First-principles data

Formula, Symmetry, Case, Theory, Remark, Result
Hf3InN2, P63/mmc, -, DFT (r2SCAN), -, DOS at the Fermi level 0.39 per eV per atom
Ca2MgBiSb, Cmc21, holes, HSE06 + spin-orbit coupling, -, thermoelectric power at 600 K and a carrier density of 1e+18 cm⁻³ 276 μV K⁻¹; thermoelectric power at 600 K and a carrier density of 1e+19 cm⁻³ 218 μV K⁻¹; thermoelectric power at 600 K and a carrier density of 1e+20 cm⁻³ 98 μV K⁻¹
AlPd8, I4/mmm, -, DFT (r2SCAN), -, interband contribution to ε2 at 0.5 eV 71; interband contribution to ε2 at 0.75 eV 53; interband contribution to ε2 at 1 eV 43; interband contribution to ε2 at 1.25 eV 32; interband contribution to ε2 at 1.5 eV 25; interband contribution to ε2 at 2 eV 17
Ag16Ca7BSe16, Cm, -, r2SCANh, -, mean atomic volume 23 Å³/atom
Fm-3m Ca(100) on I4/mmm Ca4P2O(001), -, -, r2SCAN+rVV10 with HSE06 band edges, this method failed a lab check: a barrier's change between two metals on one substrate, ΦBn 0.00693 eV; ΦBp 2.03 eV
VTiCsF6, Imma, -, r2SCAN+U, -, energy above hull (E_hull) 0.0 meV per atom; density 3.87 g/cm3
Cd2Sn2Sb3As, C2, (001) surface, DFT (r2SCAN), -, surface energy γ 0.5 J/m²
C6H6IKO4S, P21/c, -, r2SCAN+rVV10, -, energy above hull (E_hull) 209 meV per atom; cohesive energy 4.64 eV per atom; density 2.34 g/cm3; spin-orbit-corrected formation energy per atom -0.583 eV per atom